At the DFT (r2SCAN) level, AgIn2Ga2 (Ibam, No. 72) shows an E_form of 0.05 eV per atom. According to r2SCAN+rVV10, K3La2BiS6 (C2/m) has a single-crystal elastic constant C44 of 26.7 GPa, a single-crystal elastic constant C55 of 26.7 GPa, a single-crystal elastic constant C66 of 30.0 GPa, a single-crystal elastic constant C15 of -10.1 GPa, a single-crystal elastic constant C25 of 9.8 GPa and a single-crystal elastic constant C35 of -0.1 GPa.